Simulation summary

orthorhombic RhBa₄SbO₈ (Cmmm, No. 65) | r2SCAN shifted to the HSE06 gap | theoretical excess of the optical onset over the energy gap: 2.13 eV | photon energy hν at the 10 per micron onset of direct absorption: 4.45 eV | absorption coefficient at 589 nm from direct transitions: 0.00 per μm | photovoltaic efficiency limit of a 0.5 μm film from direct optical transitions: 2.4 %